Calculated properties

| Formula | Space group | System | Method | Remark | Result |
|---|---|---|---|---|---|
| chalcopyrite CuBSe₂ | - | point defect Be_B, in the growth that favours it most | r2SCAN with HSE06 band edges | - | formation energy with Fermi level in mid gap -0.69 eV |
| AuCu₄Pd₁₅ | #123 | - | r2SCAN meta-GGA | - | resistivity times mean free path along worst axis 8.13 ×10⁻¹⁶ Ω m² |
| Mg2ZnO3 | P-3m1 | holes | r2SCAN with spin–orbit coupling | - | Seebeck coefficient at 900 K (doping 1e+18 per cm³) 885 μV/K; Seebeck coefficient at 900 K (doping 1e+19 per cm³) 687 μV/K; Seebeck coefficient at 900 K (doping 1e+20 per cm³) 490 μV/K; Seebeck coefficient at 900 K (doping 1e+21 per cm³) 298 μV/K |
| Zn₂WTi₅ | #139 | - | r2SCAN meta-GGA | - | log moment slope with log volume 2.21; hydrostatic bulk modulus 128 GPa |
| In₃ScS₆ | #146 | - | HSE06 hybrid DFT | - | computed band gap 2.38 eV |
| zinc-blende ZnSe | F-43m | Al on Zn's site next to Al on Zn's site | r2SCAN meta-GGA | - | lowest energy found relative to the nearest pair (charge +2, 5.67 Å apart) -0.13 eV |
| Fe2V2O7 | C2/m | - | HSE06 hybrid DFT | - | sizes of the largest moments within atomic spheres (Fe) 3.46 μB |
| K₃P₆N₁₁ | #213 | point defect C_N, site 8c at 0.2 0.2 0.2 | r2SCAN with HSE06 band edges | - | transition level above valence band (+1/0) 0.53 eV; transition level below conduction band (+1/0) 4.87 eV; transition level above valence band (0/-1) 2.01 eV; transition level below conduction band (0/-1) 3.38 eV |
| ZrBa₃F₁₀ | #63 | - | r2SCAN meta-GGA | - | bulk modulus 65 GPa |
| CeTaN2S | P4mm | - | r2SCAN meta-GGA | - | sizes of spin moments (with spin-orbit coupling, Ce) 0.79 μB |
| GeSe | Cmcm | - | r2SCAN+D4 | - | barrier to sliding 5.41 meV/Å² |
| Fe2CoGe | F-43m | (210) surface | r2SCAN meta-GGA | - | surface energy 2.01 J/m2 |
| CaSrBaH₄Br₂(001) surface | #129 | - | r2SCAN meta-GGA | - | surface energy 0.10 J/m2 |
| GaSr₄Si₃ | #25 | - | r2SCAN meta-GGA | - | phonon energy below which half of the resistivity at 77 K lies 12 meV |
| BaAs₂F₁₂ | #1 | point defect Asᵢ | DD-RSH-CAM | - | transition level above valence band (+3/+1) 5.80 eV; transition level below conduction band (+3/+1) 7.27 eV |
| Ga₄Pt₃MnLa₂ | #115 | - | r2SCAN meta-GGA | - | sizes of spin moments (with spin-orbit coupling, Mn) 3.87 μB |
| Cr(110) on Al-terminated 211 MAX-structured Nb₂AlC(0001) | - | - | r2SCAN+rVV10 | - | work of separation 3.77 J/m²; work of adhesion (at most twice the metal's surface energy) 3.77 J/m²; contact angle 78 degrees; spacing 2.15 Å |
| Fe₂Zr₃Sc₂ | #12 | at 600 K | r2SCAN meta-GGA | - | frequency below which heat is carried (50%) 71 cm-1; frequency below which heat is carried (90%) 158 cm-1 |
| a-HfO₂–Hf₃La interface | - | - | r2SCAN meta-GGA | a learned potential made the glass | work function of the parted electrode 2.927 eV; unrelaxed work of separation 3.268 J/m² |
| (H₃O)FeMo₂O₈·2H₂O | #1 | - | r2SCAN+U+rVV10 | - | hole mass (at 23° from [11−1]) 9.8 m_e; hole mass (at 11° from [101]) 13 m_e; hole mass (at 28° from [011]) 28 m_e |
| Al₂InP₂Sb | #156 | on the lattice of GaAl2P2Sb | GGA-PBEsol | - | mean distance to the nearest neighbour 2.415 Å; mean distance from the In site to its 4 nearest neighbours 2.614 Å |
| Ga₃CuLa₂ | #25 | - | r2SCAN meta-GGA | - | absorption of a small sphere in water (400 to 700 nm) 19 μm²/μm³; absorption of a small sphere in water (700 to 1350 nm) 8.3 μm²/μm³ |
| GeAsSe(001) (Pnna) grown on KHgF₃(100) (Pm3̄m) | - | - | r2SCAN+rVV10 | - | work of separation 0.57 J/m²; shortest distance across 2.47 Å; interface dipole -0.72 eV |
| Al₂CaSiO₆ | #9 | point defect V_Al, site 4a at 0.01 0.41 0.52 | r2SCAN with HSE06 band edges | - | unpaired electrons (charge -2) 1; unpaired electrons (charge -3) 0.00 |
| Ga₃InP₂Sb₂ | #156 | - | PET-OMat-S (machine-learned potential) | - | lowest optical phonon at the zone centre (negative if imaginary) 35.04 cm⁻¹ |
| Mg4Te3S | Pmn21 | Li on Mg's site, site 4b at 0.23 0.68 0.0 | DD-RSH-CAM | further charges may be stable | transition level above valence band (0/-1) 0.93 eV; transition level below conduction band (0/-1) 3.10 eV |
| NaMg₃H₂P₃O₁₂ | #15 | - | r2SCAN meta-GGA | - | nearest neighbours (H–O) 1.05 Å; nearest neighbours (P–O) 1.52 Å; nearest neighbours (Mg–O) 2.03 Å; nearest neighbours (Na–O) 2.31 Å |
| BiLaO₂S | #11 | - | r2SCAN meta-GGA | - | volume 20.4 Å³/atom |
| a-Si–La–Ta–O (15.4 at.% Si, 12.3 at.% La, 6.5 at.% Ta and 65.7 at.% O) | - | - | a learned potential | - | density 4.938 g/cm³; number density 67.885 atoms/nm³; mean coordination of the cations 5.521 |
| K2NiO2 | I4/mmm | - | r2SCAN+U | - | formation energy -1.29 eV/atom |
| Zr₅BSb₃ | #193 | - | r2SCAN meta-GGA | - | interband ε2 (3 eV) 14; interband ε2 (5 eV) 12 |
| Pt₃PdLa₂Si₄ | #115 | - | r2SCAN meta-GGA | - | unscreened plasma energy of free electrons 4.36 eV; least unscreened plasma energy over polarisations 2.39 eV; lowest plasmon 15.83 eV; plasmonic quality −ε1/ε2 at 633 nm 0.08; sunlight absorbed by an opaque piece 44 %; daylight through a 10 nm film 38 % |